When YPtGa4 (P-1) is calculated with DFT (r2SCAN), the ω_p is 3.53 eV, the rms Fermi velocity ⟨v_F²⟩^(1/2) is 5.87 ×10⁵ m/s, the ρ_0λ product is 25.0 ×10⁻¹⁶ Ω m², the min. plasma freq. is 2.52 eV, the maximum plasma energy ħω_p is 4.50 eV and the ρ × λ (best axis) is 16.4 ×10⁻¹⁶ Ω m².
When Al9BaNi2 (P6/mmm) is calculated with DFT (r2SCAN), the ω_p is 3.95 eV, the rms Fermi velocity ⟨v_F²⟩^(1/2) is 5.78 ×10⁵ m/s, the ρ_0λ product is 19.7 ×10⁻¹⁶ Ω m², the min. plasma freq. is 3.77 eV, the maximum plasma energy ħω_p is 4.30 eV and the ρ × λ (best axis) is 16.8 ×10⁻¹⁶ Ω m².
When Mn2Rh3Si (Cmmm) is calculated with DFT (r2SCAN), the ω_p is 3.67 eV, the rms Fermi velocity ⟨v_F²⟩^(1/2) is 5.59 ×10⁵ m/s, the ρ_0λ product is 22.1 ×10⁻¹⁶ Ω m², the min. plasma freq. is 2.96 eV, the maximum plasma energy ħω_p is 4.05 eV and the ρ × λ (best axis) is 18.3 ×10⁻¹⁶ Ω m².
When Sc6Zn5 (Immm) is calculated with DFT (r2SCAN), the ω_p is 2.90 eV, the rms Fermi velocity ⟨v_F²⟩^(1/2) is 2.70 ×10⁵ m/s, the ρ_0λ product is 16.9 ×10⁻¹⁶ Ω m², the min. plasma freq. is 2.81 eV, the maximum plasma energy ħω_p is 2.98 eV and the ρ × λ (best axis) is 16.1 ×10⁻¹⁶ Ω m².
When La2Rh4Sn3Zn (P-4m2) is calculated with DFT (r2SCAN), the ω_p is 3.54 eV, the rms Fermi velocity ⟨v_F²⟩^(1/2) is 3.78 ×10⁵ m/s, the ρ_0λ product is 16.7 ×10⁻¹⁶ Ω m², the min. plasma freq. is 2.57 eV, the maximum plasma energy ħω_p is 3.94 eV and the ρ × λ (best axis) is 13.3 ×10⁻¹⁶ Ω m².
When Ag2AuCu (P4mm) is calculated with DFT (r2SCAN), the ω_p is 8.22 eV, the rms Fermi velocity ⟨v_F²⟩^(1/2) is 12.4 ×10⁵ m/s, the ρ_0λ product is 9.33 ×10⁻¹⁶ Ω m², the min. plasma freq. is 7.99 eV, the maximum plasma energy ħω_p is 8.33 eV and the ρ × λ (best axis) is 8.92 ×10⁻¹⁶ Ω m².
We ran DFT (r2SCAN) on PtRhScTi (F-43m) and found that its ω_p is 5.67 eV, its rms Fermi velocity ⟨v_F²⟩^(1/2) is 4.58 ×10⁵ m/s and its ρ_0λ product is 7.15 ×10⁻¹⁶ Ω m².
When SrPt3Si2 (P63/mmc) is calculated with DFT (r2SCAN), the ω_p is 5.57 eV, the rms Fermi velocity ⟨v_F²⟩^(1/2) is 7.68 ×10⁵ m/s, the ρ_0λ product is 14.1 ×10⁻¹⁶ Ω m², the min. plasma freq. is 1.25 eV, the maximum plasma energy ħω_p is 6.76 eV and the ρ × λ (best axis) is 9.81 ×10⁻¹⁶ Ω m².
When LiRhSnZn (F-43m) is calculated with DFT (r2SCAN), the ω_p is 7.31 eV, the rms Fermi velocity ⟨v_F²⟩^(1/2) is 9.43 ×10⁵ m/s and the ρ_0λ product is 8.82 ×10⁻¹⁶ Ω m².
We ran DFT (r2SCAN) on LaRuY2 (Cmcm) and found that its ω_p is 2.46 eV, its rms Fermi velocity ⟨v_F²⟩^(1/2) is 2.59 ×10⁵ m/s, its ρ_0λ product is 22.7 ×10⁻¹⁶ Ω m², its min. plasma freq. is 2.08 eV, its maximum plasma energy ħω_p is 2.90 eV and its ρ × λ (best axis) is 17.8 ×10⁻¹⁶ Ω m².
We ran DFT (r2SCAN) on AgLa2Sc (Imm2) and found that its ω_p is 2.95 eV, its rms Fermi velocity ⟨v_F²⟩^(1/2) is 2.80 ×10⁵ m/s, its ρ_0λ product is 17.0 ×10⁻¹⁶ Ω m², its min. plasma freq. is 2.55 eV, its maximum plasma energy ħω_p is 3.57 eV and its ρ × λ (best axis) is 12.2 ×10⁻¹⁶ Ω m².
We ran DFT (r2SCAN) on C2La2Te (C2/c) and found that its ω_p is 1.11 eV, its rms Fermi velocity ⟨v_F²⟩^(1/2) is 2.76 ×10⁵ m/s, its ρ_0λ product is 123 ×10⁻¹⁶ Ω m², its min. plasma freq. is 0.45 eV, its maximum plasma energy ħω_p is 1.51 eV and its ρ × λ (best axis) is 73.2 ×10⁻¹⁶ Ω m².
When Ba3GaIn3 (C2/m) is calculated with DFT (r2SCAN), the ω_p is 2.43 eV, the rms Fermi velocity ⟨v_F²⟩^(1/2) is 4.11 ×10⁵ m/s, the ρ_0λ product is 35.6 ×10⁻¹⁶ Ω m², the min. plasma freq. is 1.02 eV, the maximum plasma energy ħω_p is 3.74 eV and the ρ × λ (best axis) is 15.5 ×10⁻¹⁶ Ω m².
When CrNiRh2 (Pmmm) is calculated with DFT (r2SCAN), the ω_p is 5.01 eV, the rms Fermi velocity ⟨v_F²⟩^(1/2) is 3.35 ×10⁵ m/s, the ρ_0λ product is 7.13 ×10⁻¹⁶ Ω m², the min. plasma freq. is 4.37 eV, the maximum plasma energy ħω_p is 5.84 eV and the ρ × λ (best axis) is 5.53 ×10⁻¹⁶ Ω m².
When AuCu3Zn3 (P-1) is calculated with DFT (r2SCAN), the ω_p is 6.82 eV, the rms Fermi velocity ⟨v_F²⟩^(1/2) is 9.28 ×10⁵ m/s, the ρ_0λ product is 10.5 ×10⁻¹⁶ Ω m², the min. plasma freq. is 6.18 eV, the maximum plasma energy ħω_p is 7.66 eV and the ρ × λ (best axis) is 8.87 ×10⁻¹⁶ Ω m².
We ran DFT (r2SCAN) on CaCu6In6 (Immm) and found that its ω_p is 5.38 eV, its rms Fermi velocity ⟨v_F²⟩^(1/2) is 8.09 ×10⁵ m/s, its ρ_0λ product is 14.5 ×10⁻¹⁶ Ω m², its min. plasma freq. is 4.93 eV, its maximum plasma energy ħω_p is 6.15 eV and its ρ × λ (best axis) is 11.8 ×10⁻¹⁶ Ω m².